First-principles data

Crystal & Symmetry & Theory & Result \\
\hline
LiB & Fd-3m & r²SCAN & volume of the unit cell (16 atoms) 112.3 Å³; volume per atom 7.020 Å³ \\
Fe$_2$CoNiB$_2$ (iron cobalt nickel boride) & Cm & PET-OMat-S (machine-learned potential) & volume of the unit cell 106.7 Å³; number of formula units Z 2 \\
ScRhTiO$_6$ (scandium rhodium titanium oxide) & P312 & r²SCAN+U & volume of the unit cell 99.72 Å³; number of atoms in the cell 9 \\
tetragonal zircon BiVO4 & I41/amd & r²SCAN+D4 & volume of the unit cell 341.0 Å³; number of atoms in the cell 24 \\